First-principles data

| formula | symmetry | functional | result |
|---|---|---|---|
| BaSrAu2Sn | C2 | DFT (PBEsol) | unit cell volume 280.7 Å³; number of atoms in the cell 10 |
| B2MgN4Si | I-42m, No. 121 | DFT (PBEsol) | unit-cell volume (Z = 2) 128.9 Å³ |